[DFT-HSE06] beta-Ge3N4 (P63/m), Fe substituting for Ge, 1 in 18: calculated largest energy gap near the Fermi level = 1.670 eV, calculated HOMO-LUMO gap = 0.889 eV, total magnetic moment per cell = 4 μ_B, highest spin magnetic moment among all atomic sites = 3.313 μ_B
[r2SCAN+U] V3O2F5 (Immm, no. 71), at 600 K: κ_lat (a axis) = 6.0 W m-1 K-1, b-direction phonon thermal conductivity kph = 4.9 W m-1 K-1, κL along c = 2.2 W m-1 K-1
[r2SCAN+U] AuNiAgF6 (P-31c, no. 163): average frequency weighted by the Ag partial VDOS = 97 cm-1, average frequency weighted by the Ni partial VDOS = 225 cm-1, average frequency weighted by the Au partial VDOS = 125 cm-1, average frequency weighted by the F partial VDOS = 262 cm-1
[DFT-r2SCAN] Tl4Cs9O3 (I23, no. 197): mean Cs Bader volume = 41.5 Å3, mean Tl Bader volume = 45.5 Å3, mean O Bader volume = 21.0 Å3
[DFT-r2SCAN] Zn3Mg9La (C2/m, no. 12): C11 = 94.0 GPa, C12 = 23.5 GPa, C13 = 21.3 GPa, C22 = 94.9 GPa, C23 = 27.1 GPa, C33 = 99.6 GPa
[DFT-r2SCAN] AgAu4 (C2/m): L* value = 87, color coordinate a* = 14, b* = 27, C*ab = 31
[DFT-r2SCAN] PdRh2CaB (P4/mmm, no. 123): modulus of elasticity in shear = 68.3 GPa, modulus of elasticity in tension = 179 GPa, Poisson coefficient = 0.31, mass density = 8.14 g/cm³, B = 157 GPa, universal anisotropy index (5G_V/GR + KV/KR − 6) = 0.70
[r2SCAN's bands fitted to HSE06's (with spin-orbit coupling)] BiSb3Te6 (C2/m, no. 12): Eg of the adopted band structure in HSE06 with spin-orbit interaction = 0.13 eV
[DFT-r2SCAN] RuSc6As2 (P-62m, no. 189): volume-specific absorption cross-section σ_abs/V of a small sphere in H₂O (400–700 nm) = 15 μm²/μm³, volume-specific absorption cross-section σ_abs/V of a small sphere in H₂O (700–1350 nm) = 6.2 μm²/μm³
[DFT-r2SCAN] TlAuAg2Mg2Sc2 (P-4m2, no. 115): first-neighbor distance r(Mg–Ag) = 2.89 Å, first-neighbor distance r(Sc–Ag) = 2.89 Å, first-neighbor distance r(Sc–Au) = 2.89 Å, first-neighbor distance r(Mg–Tl) = 2.99 Å
[DFT-r2SCAN] IrMn2V (Fm-3m, no. 225): imaginary part of the interband dielectric function at 0.5 eV = 32, imaginary part of the interband dielectric function at 0.75 eV = 22, imaginary part of the interband dielectric function at 1 eV = 25, imaginary part of the interband dielectric function at 1.25 eV = 21, imaginary part of the interband dielectric function at 1.5 eV = 14, imaginary part of the interband dielectric function at 2 eV = 28
[r2SCAN+U+rVV10] FeTeCl7 (P1, no. 1): mean Fe Bader volume = 11.4 Å3, mean Te Bader volume = 18.7 Å3, mean Cl Bader volume = 31.8 Å3